HfU3N4 (space group Pm-3m, No. 221)
functional: HISS
remark: another spin order may be lower
total spin moment: 6.83 μB per formula unit

CeCrOsO6 (space group P312, No. 149)
functional: r²SCAN+U
total spin moment: 0.00 μB per formula unit

MnPS3 (space group C2/m, No. 12)
functional: rVV10
remark: not the ground state
total spin moment: 5.0 μB per formula unit

CoIr (space group C2/m)
functional: LDA
remark: other calculations of this phase find no net moment
total spin moment: 1.50 μB per formula unit

Fe6Ni2As3P (space group Pm, No. 6)
functional: GGA-PBEsol
remark: another spin order may be lower
total spin moment: 7.96 μB per formula unit

AuUTe (space group P4/nmm, No. 129)
functional: GGA-PBE
total spin moment: 2.84 μB per formula unit

Ti2CoGa (space group Fm-3m)
functional: r²SCAN
total spin moment: 0.00 μB per formula unit

BiGaO3 (space group P31, No. 144)
functional: r²SCAN
total spin moment: 0.00 μB per formula unit

Fe5Sn (space group P-3m1, No. 164)
functional: r²SCAN
total spin moment: 13.06 μB per formula unit

Ruddlesden-Popper Sr2TiO4 (space group I4/mmm, No. 139)
functional: PBE0
total spin moment: 0.00 μB per formula unit

LiTl2V3F12 (space group R-3m, No. 166)
functional: r²SCAN+U
total spin moment: 6.00 μB per formula unit

ZnMnP (space group P4/nmm)
functional: HSE06
remark: doubtful: it relaxed to a cell whose proportions differ from the given one's by over 8%; other calculations of this phase find no net moment
total spin moment: 4.00 μB per formula unit

MnFeCo2 (space group P4/mmm, No. 123)
functional: r²SCAN
total spin moment: 9.06 μB per formula unit

TlHfSe2 (space group R-3m, No. 166)
functional: r²SCAN+rVV10
total spin moment: 0.00 μB per formula unit

SrBi2O4 (space group Pbam, No. 55)
functional: r²SCAN+rVV10
total spin moment: 0.00 μB per formula unit

chalcopyrite CuAlS2 (space group I-42d)
functional: HSE06
total spin moment: 0.00 μB per formula unit